Computed values

When MnNi15Sb4 (space group P4/mmm) is calculated with r²SCAN, the Sb 5p PDOS per atom integrated over occupied states is 3.6 and the antimony 5p band centre (filled states only, Fermi level at zero) is -5.51 eV. When YSc2Zn3 (space group P4/mmm) is calculated with r²SCAN, the Y 4d PDOS per atom integrated over occupied states is 2.6, the yttrium 4d band centre (filled states only, Fermi level at zero) is -1.79 eV, the Sc 3d PDOS per atom integrated over occupied states is 2.1, the scandium 3d band centre (filled states only, Fermi level at zero) is -1.54 eV, the Zn 3d PDOS per atom integrated over occupied states is 9.9 and the zinc 3d band centre (filled states only, Fermi level at zero) is -7.22 eV. We ran r2SCAN+rVV10 on C16H16BrNO3 (space group P-1) and found that its N 2p PDOS per atom integrated over occupied states is 3.6, its occupied N 2p band centre relative to the VBM is -3.64 eV, its Br 4p PDOS per atom integrated over occupied states is 5.0 and its occupied Br 4p band centre relative to the VBM is -2.77 eV. We ran r2SCAN+rVV10 on Tl2SnAs2S6 (space group P-3) and found that its Tl 6s PDOS per atom integrated over occupied states is 1.9, its occupied Tl 6s band centre relative to the VBM is -3.86 eV, its Tl 6p PDOS per atom integrated over occupied states is 0.9, its Sn 5s PDOS per atom integrated over occupied states is 1.2, its occupied Sn 5s band centre relative to the VBM is -7.96 eV and its Sn 5p PDOS per atom integrated over occupied states is 2.0. When D019 La3Al is calculated with r²SCAN, the La 5d PDOS per atom integrated over occupied states is 2.3, the lanthanum 5d band centre (filled states only, Fermi level at zero) is -1.18 eV, the La 4f PDOS per atom integrated over occupied states is 0.1, the lanthanum 4f band centre (filled states only, Fermi level at zero) is -0.82 eV, the Al 3p PDOS per atom integrated over occupied states is 2.0 and the aluminum 3p band centre (filled states only, Fermi level at zero) is -1.34 eV. We ran r2SCAN+rVV10 on TiNbTe4 (space group C2/m) and found that its Te 5p PDOS per atom integrated over occupied states is 4.3 and its tellurium 5p band centre (filled states only, Fermi level at zero) is -3.06 eV. We ran r²SCAN on Ag2TeO4 (space group Fddd) and found that its Ag 4d PDOS per atom integrated over occupied states is 9.9, its silver 4d band centre (filled states only, Fermi level at zero) is -1.78 eV, its Te 5s PDOS per atom integrated over occupied states is 0.7, its tellurium 5s band centre (filled states only, Fermi level at zero) is -9.99 eV, its Te 5p PDOS per atom integrated over occupied states is 1.4 and its tellurium 5p band centre (filled states only, Fermi level at zero) is -5.88 eV. We ran r²SCAN on Y2NiZn16 (space group R3m) and found that its Y 4d PDOS per atom integrated over occupied states is 3.0, its yttrium 4d band centre (filled states only, Fermi level at zero) is -2.05 eV, its Ni 3d PDOS per atom integrated over occupied states is 9.1, its nickel 3d band centre (filled states only, Fermi level at zero) is -1.47 eV, its Zn 3d PDOS per atom integrated over occupied states is 10 and its zinc 3d band centre (filled states only, Fermi level at zero) is -7.69 eV. We ran r²SCAN on TiV2Ga (space group Ama2) and found that its Ga 4p PDOS per atom integrated over occupied states is 2.8 and its gallium 4p band centre (filled states only, Fermi level at zero) is -2.72 eV. When GaHfF5 (space group C2/c) is calculated with r²SCAN, the Ga 4s PDOS per atom integrated over occupied states is 1.8, the occupied Ga 4s band centre relative to the VBM is -1.27 eV, the Ga 4p PDOS per atom integrated over occupied states is 0.5, the occupied Ga 4p band centre relative to the VBM is -3.66 eV, the Hf 5d PDOS per atom integrated over occupied states is 1.4 and the occupied Hf 5d band centre relative to the VBM is -5.46 eV. When BaMn3As3 (space group P63/m) is calculated with r²SCAN, the Ba 5p PDOS per atom integrated over occupied states is 6.0, the barium 5p band centre (filled states only, Fermi level at zero) is -13.86 eV, the Mn 3d PDOS per atom integrated over occupied states is 5.6, the manganese 3d band centre (filled states only, Fermi level at zero) is -2.97 eV, the As 4s PDOS per atom integrated over occupied states is 1.8 and the arsenic 4s band centre (filled states only, Fermi level at zero) is -11.04 eV. We ran r²SCAN on Ba2AuGa2 (space group C2/c) and found that its Ba 5p PDOS per atom integrated over occupied states is 6.0, its barium 5p band centre (filled states only, Fermi level at zero) is -14.11 eV, its Au 5d PDOS per atom integrated over occupied states is 9.7, its gold 5d band centre (filled states only, Fermi level at zero) is -4.61 eV, its Ga 4s PDOS per atom integrated over occupied states is 1.4 and its gallium 4s band centre (filled states only, Fermi level at zero) is -5.92 eV. When Y2InPb3 (space group Cmmm) is calculated with r²SCAN, the Y 4d PDOS per atom integrated over occupied states is 2.1, the yttrium 4d band centre (filled states only, Fermi level at zero) is -2.06 eV, the In 5s PDOS per atom integrated over occupied states is 1.3, the indium 5s band centre (filled states only, Fermi level at zero) is -5.24 eV, the In 5p PDOS per atom integrated over occupied states is 1.9 and the indium 5p band centre (filled states only, Fermi level at zero) is -3.08 eV. We ran r²SCAN on KN3O4 (space group P21/c) and found that its K 3p PDOS per atom integrated over occupied states is 6.0, its occupied K 3p band centre relative to the VBM is -10.80 eV, its N 2p PDOS per atom integrated over occupied states is 2.2, its occupied N 2p band centre relative to the VBM is -5.00 eV, its O 2p PDOS per atom integrated over occupied states is 4.4 and its occupied O 2p band centre relative to the VBM is -2.72 eV. We ran r²SCAN on Ti2RhAl3 (space group P63/mmc) and found that its Ti 3d PDOS per atom integrated over occupied states is 2.8, its titanium 3d band centre (filled states only, Fermi level at zero) is -1.41 eV, its Rh 4d PDOS per atom integrated over occupied states is 8.5, its rhodium 4d band centre (filled states only, Fermi level at zero) is -2.98 eV, its Al 3p PDOS per atom integrated over occupied states is 2.4 and its aluminum 3p band centre (filled states only, Fermi level at zero) is -3.39 eV. When KLaSi(CN2)4 (space group P21212) is calculated with r²SCAN, the K 3p PDOS per atom integrated over occupied states is 6.0, the occupied K 3p band centre relative to the VBM is -12.54 eV, the La 5d PDOS per atom integrated over occupied states is 1.2, the occupied La 5d band centre relative to the VBM is -3.65 eV, the La 4f PDOS per atom integrated over occupied states is 0.2 and the occupied La 4f band centre relative to the VBM is -2.44 eV. When Na2Ba3(CN2)4 (space group P21/c) is calculated with r²SCAN, the Ba 5p PDOS per atom integrated over occupied states is 5.9, the occupied Ba 5p band centre relative to the VBM is -11.80 eV, the C 2p PDOS per atom integrated over occupied states is 2.0, the occupied C 2p band centre relative to the VBM is -4.75 eV, the N 2p PDOS per atom integrated over occupied states is 4.1 and the occupied N 2p band centre relative to the VBM is -2.92 eV. When Ba6SnTe3I2 (space group C2/m) is calculated with r2SCAN+rVV10, the Te 5s PDOS per atom integrated over occupied states is 1.9, the occupied Te 5s band centre relative to the VBM is -10.92 eV, the Te 5p PDOS per atom integrated over occupied states is 5.4, the occupied Te 5p band centre relative to the VBM is -2.62 eV, the I 5p PDOS per atom integrated over occupied states is 5.7 and the occupied I 5p band centre relative to the VBM is -4.62 eV. When U3Np2PuN6 (space group C2/m) is calculated with r²SCAN, the Np 5f PDOS per atom integrated over occupied states is 3.9, the neptunium 5f band centre (filled states only, Fermi level at zero) is -0.95 eV, the Pu 6d PDOS per atom integrated over occupied states is 1.7, the plutonium 6d band centre (filled states only, Fermi level at zero) is -2.65 eV, the Pu 5f PDOS per atom integrated over occupied states is 5.2 and the plutonium 5f band centre (filled states only, Fermi level at zero) is -1.08 eV. When Zn2NpI8 (space group C2/m) is calculated with r2SCAN+rVV10, the Zn 3d PDOS per atom integrated over occupied states is 10, the occupied Zn 3d band centre relative to the VBM is -6.49 eV, the Np 6d PDOS per atom integrated over occupied states is 2.3, the Np 5f PDOS per atom integrated over occupied states is 4.0, the occupied Np 5f band centre relative to the VBM is -1.25 eV and the I 5p PDOS per atom integrated over occupied states is 5.3. We ran r²SCAN on NiPt5Sb (space group P4/mmm) and found that its Sb 5p PDOS per atom integrated over occupied states is 3.2 and its antimony 5p band centre (filled states only, Fermi level at zero) is -4.73 eV. We ran r²SCAN on Pd5Au4 (space group C2/m) and found that its Pd 4d PDOS per atom integrated over occupied states is 9.4, its palladium 4d band centre (filled states only, Fermi level at zero) is -2.00 eV, its Au 5d PDOS per atom integrated over occupied states is 9.7 and its gold 5d band centre (filled states only, Fermi level at zero) is -3.85 eV. When La2RhGa8 (space group P4/mmm) is calculated with r²SCAN, the Ga 4s PDOS per atom integrated over occupied states is 1.1, the gallium 4s band centre (filled states only, Fermi level at zero) is -5.95 eV, the Ga 4p PDOS per atom integrated over occupied states is 1.8 and the gallium 4p band centre (filled states only, Fermi level at zero) is -3.06 eV. We ran r2SCAN+rVV10 on Rb2Zn2SbAs (space group P-6m2) and found that its Rb 4p PDOS per atom integrated over occupied states is 6.0, its rubidium 4p band centre (filled states only, Fermi level at zero) is -12.16 eV, its Zn 3d PDOS per atom integrated over occupied states is 10, its zinc 3d band centre (filled states only, Fermi level at zero) is -7.47 eV, its Sb 5s PDOS per atom integrated over occupied states is 1.8 and its antimony 5s band centre (filled states only, Fermi level at zero) is -9.22 eV.